Simulation summary

## Rb3Mg2Br7 (Cmmm)
r²SCAN+rVV10 results
unit cell volume: 743.8 Å³
number of formula units Z: 2

## TaNb6C7 (R-3m)
PBE results
cell volume V (hexagonal axes, 42 atoms): 473.2 Å³

## PdCuBr6 (C2/m)
rev-vdW-DF2 results
unit-cell volume (16 atoms): 428.3 Å³

## CsKAu2 (P4/mmm)
PET-OMAD-S+D3(BJ) (machine-learned potential) results
unit cell volume (4 atoms): 118.5 Å³
volume per atom: 29.64 Å³

## Be2PN3 (Cc)
r2SCAN results
unit cell volume (24 atoms): 186.7 Å³

## BiAlTe (Pnma)
r²SCAN+rVV10 results
volume of the unit cell: 383.3 Å³
number of formula units Z: 4
volume per atom: 31.94 Å³

## D022 TiAl3 (I4/mmm)
PBEsol results
unit-cell volume (8 atoms): 124.3 Å³

## PtTi (P213)
PBEsol results
cell volume (Z = 4): 125.7 Å³
volume per atom: 15.71 Å³

## InPd4Sb3 (Imm2)
PBEsol results
cell volume: 318.7 Å³
number of atoms in the cell: 16

## BaSnHf2O6 (Fm-3m)
SevenNet-l3i5 (machine-learned potential) results
unit cell volume: 581.7 Å³
number of formula units Z: 4
volume per atom: 14.54 Å³

## ZrNbN2 (P-3m1)
PET-OMAD-S (machine-learned potential) results
unit cell volume: 133.3 Å³
number of atoms in the cell: 12

## Rh3CoGa4 (P4/mmm)
PBEsol results
cell volume: 103.8 Å³
number of formula units Z: 1

## SiGe5N8 (R-3m)
PBEsol results
cell volume (hexagonal axes): 405.7 Å³
number of formula units Z: 3
volume per atom: 9.659 Å³

## Mn3FeRu2Ni3Ga3 (Imm2)
r²SCAN+rVV10 results
unit-cell volume: 294.5 Å³
number of formula units Z: 2
volume per atom: 12.27 Å³

## ZnSnSiO5 (C2/c)
r²SCAN+rVV10 results
conventional cell volume: 393.0 Å³
number of atoms in the cell: 32

## K2OsO2F4 (I4/mmm)
r²SCAN+rVV10 results
volume of the unit cell: 275.2 Å³
number of atoms in the cell: 18

## In3PAsSb (Cm)
PET-OMAD-S (machine-learned potential) results
unit cell volume: 349.7 Å³
number of formula units Z: 2

## MnFe3Co2Pd4 (Pmm2)
PBEsol results
remark: doubtful
volume of the unit cell: 125.6 Å³
number of formula units Z: 1

## Hf6Al2CN (C2/m)
r2SCAN results
volume of the unit cell: 337.3 Å³
number of formula units Z: 2
volume per atom: 16.87 Å³

## Sc3NbH8 (Pm-3m)
r2SCAN results
unit cell volume: 103.3 Å³
number of atoms in the cell: 12

## Cd4HgS5 (R-3m)
r2SCAN results
volume of the conventional unit cell (hexagonal axes): 616.0 Å³
number of formula units Z: 3

## NaTi2(PO4)3 (R-3c)
r2SCAN results
unit cell volume (hexagonal axes, Z = 6): 1373 Å³
volume per atom: 12.71 Å³

## GaVF6 (R-3)
r²SCAN+U results
unit cell volume (hexagonal axes, Z = 3): 288.5 Å³

## Bi2In2Te5 (P-3m1)
rev-vdW-DF2 results
conventional cell volume: 320.9 Å³
number of formula units Z: 1
volume per atom: 35.66 Å³